Calculated properties

When Cs1 Mg1 P1 (space group P4/nmm, tetragonal) is calculated with hybrid DFT (HSE06), the magnetic moment per formula unit is 0.00 μB.

When Ge2 La1 Pt1 (space group Immm, orthorhombic) is calculated with DFT (r2SCAN), the total magnetic moment is 0.00 μB per formula unit.

We ran hybrid DFT (HSE06) on NdPaC2 (space group P2/m) (remark: 4f moments left out; the magnetic order is undecided) and found that its net moment is 0.33 μB/formula unit.

We ran r²SCAN+U on cubic SrTiO<sub>3</sub> and found that its net moment per formula unit is 0.00 μB.

We ran hybrid DFT (HSE06) on epsilon-Co<sub>3</sub>N (remark: other calculations of this phase find no net moment) and found that its total spin moment is 6.04 μB/formula unit.

When ZnGeBiAs (space group R3m) is calculated with r²SCAN+rVV10, the magnetic moment is 0.00 μB per formula unit.

We ran r²SCAN+D4 on ZrB (space group R-3m) and found that its net moment is 0.00 μB/formula unit.

When I4 Nb1 (space group Cmc2<sub>1</sub>, orthorhombic) is calculated with r²SCAN+rVV10, the total magnetic moment per formula unit is 0.00 μB.

We ran rev-vdW-DF2 on (C<sub>2</sub>H<sub>6</sub>SBr)<sub>2</sub>(TeBr<sub>6</sub>) (space group P-1, triclinic) and found that its total spin moment per formula unit is 0.00 μB.

We ran DFT (r2SCAN) on Ag2 Au1 Pd1 (space group P4/mmm, tetragonal) and found that its total magnetic moment is 0.00 μB/formula unit.

When Rh2TaSn (space group I4/mmm) is calculated with DFT (r2SCAN), the total spin moment is 0.46 μB per formula unit.

When LiTl2CuSiTe4 (space group Cm) is calculated with r²SCAN+rVV10, the total magnetic moment is 0.00 μB per formula unit.

When Se5 Sr2 Y2 (space group C2/m, monoclinic) is calculated with DFT (r2SCAN), the magnetic moment is 0.00 μB/formula unit.

When Ba1 I6 Tl4 (space group C2/m, monoclinic) is calculated with r²SCAN+rVV10, the magnetic moment is 0.00 μB per formula unit.

We ran r²SCAN+rVV10 on As2 O6 Tl1 (space group P-31m, trigonal) and found that its net magnetic moment is 0.00 μB/formula unit.

We ran OFR2 on PtPd4Ni4 (space group I4/mmm) and found that its net magnetic moment is 4.75 μB/formula unit.

When H3PO2 (space group C2) is calculated with r²SCAN+rVV10, the magnetic moment is 0.00 μB/formula unit.

We ran WC on Co1 Gd1 Ni4 (space group Cmmm, orthorhombic) (remark: another spin order may be lower) and found that its total spin moment is 9.63 μB/formula unit.

When Ba1 F6 Mo1 (space group R-3m, rhombohedral) is calculated with WC (remark: another spin order may be lower), the total magnetic moment per formula unit is 2.0 μB.

When Cl4 Cu1 Sr1 (space group I4/mcm, tetragonal) is calculated with DFT (PBEsol) (remark: not the ground state), the total spin moment per formula unit is 1.00 μB.

We ran DFT (r2SCAN) on Mg4 S6 Th1 (space group Cmcm, orthorhombic) and found that its magnetic moment is 0.00 μB/formula unit.

We ran DFT (r2SCAN) on TaVO3F4 (space group P3m1) and found that its net magnetic moment is 0.00 μB per formula unit.

When Al2 Co3 (space group R-3m, rhombohedral) is calculated with DFT (PBEsol) (remark: another spin order may be lower), the magnetic moment is 2.53 μB/formula unit.

When Au3 Cs1 S2 (space group P6<sub>3</sub>/mmc, hexagonal) is calculated with DFT (r2SCAN), the net magnetic moment per f.u. is 0.00 Bohr magnetons.

We ran DFT (r2SCAN) on Ge1 Ir2 Sn3 (space group R-3m, rhombohedral) and found that its net magnetic moment is 0.00 μB/formula unit.

We ran DFT (r2SCAN) on As1 Ba1 Mn1 Sb1 (space group Cmcm, orthorhombic) and found that its net moment per formula unit is 0.00 μB.

We ran SCAN on K1 La1 O6 Ru2 (space group P4/mmm, tetragonal) (remark: doubtful) and found that its total magnetic moment is 0.05 μB per formula unit.

When C<sub>24</sub>H<sub>16</sub>Cl<sub>2</sub>CuN<sub>2</sub>O<sub>4</sub> (space group P-1, triclinic) is calculated with r²SCAN+rVV10, the magnetic moment is 1.00 μB/formula unit.

We ran r²SCAN+U+rVV10 on Li2 Ni4 O5 (space group P6<sub>3</sub>mc, hexagonal) and found that its net moment is 0.00 μB/formula unit.

We ran r²SCAN+rVV10 on As2 S1 Se2 (space group P2<sub>1</sub>/c, monoclinic) and found that its net magnetic moment is 0.00 μB per formula unit.

When Co1 Fe1 (space group Cmm2, orthorhombic) is calculated with DFT (PBEsol) (remark: another spin order may be lower), the net moment is 4.22 μB/formula unit.

When FeCo2PtNi4 (space group Pmmm) is calculated with BLYP (remark: another spin order may be lower), the net moment is 9.04 μB/formula unit.